Simulation summary

formula & space group & functional & calculated E$_{gap}$ [eV] \\
\hline
Li$_4$CoCl$_6$F & F$\bar{4}$3m, No. 216 & DFT-HSE06 & 3.00 \\